Simulation summary

At the PET-OMat-S (machine-learned potential) level, orthorhombic Ga3YN4 in Pmm2, No. 25 shows a cell volume V of 105.8 Å³ and a number of atoms in the cell of 8.